CoPd₂PtSe₆ (R3̄, rhombohedral); GGA-PBEsol; density of states within about 0.2 eV of the Fermi level 0.514 states/eV per atom
FeNiCu2 (P4mm); GGA-PBEsol; density of states within about 0.2 eV of the Fermi level 0.688 states/eV per atom; mean Fermi velocity 3.806 10⁵ m/s; spin polarisation near the Fermi level -41.96 %; largest spin moment on one atom 2.485 μB; magnetocrystalline anisotropy (positive for an easy axis) 0.024 meV/atom; magnetocrystalline anisotropy per volume (positive for an easy axis) 0.355 MJ/m³
HfPtSi (P63mc); r²SCAN+rVV10; density of states within about 0.2 eV of the Fermi level 0.204 states/eV per atom
LaScCu₂Ni₂ (P3̄m1, trigonal); DFT-LDA; density of states within about 0.2 eV of the Fermi level 0.644 states/eV per atom
UCuP₂ (I4/mmm, tetragonal), +1.5% biaxial strain in the (001) plane; GGA-PBEsol; density of states within about 0.2 eV of the Fermi level 1.387 states/eV per atom; spin polarisation near the Fermi level 64.59 %; largest spin moment on one atom 1.284 μB; energy relative to the unstrained cell 3.466 meV/atom; mean in-plane stress, positive in tension 2.359 GPa
MoPt₂ (Immm, orthorhombic), +0.8% biaxial strain in the (100) plane; OFR2; density of states within about 0.2 eV of the Fermi level 0.627 states/eV per atom; mean Fermi velocity 5.189 10⁵ m/s; energy relative to the unstrained cell 3.255 meV/atom; mean in-plane stress, positive in tension 4.455 GPa
TiZr₃Co₄ (Pmmm, orthorhombic); r2SCAN meta-GGA; density of states within about 0.2 eV of the Fermi level 1.063 states/eV per atom
MoNbS₂Se₂ (P6̄m2, hexagonal); rVV10; density of states within about 0.2 eV of the Fermi level 0.611 states/eV per atom; shear modulus (Hill average) 26.54 GPa; Young's modulus (Hill average) 67.92 GPa; elastic constant C11 162.9 GPa; elastic constant C12 49.33 GPa; elastic constant C13 13.51 GPa